Simulation summary

Calculations on ZrCoSi (#62) with PBEsol+DMFT yield an electronic heat capacity coefficient γ of 5.652 mJ/(mol K²).
With PBEsol+DMFT, we obtain for WFe3Si2 (#123) (at 3 GPa) an electronic heat capacity coefficient γ of 8.358 mJ/(mol K²).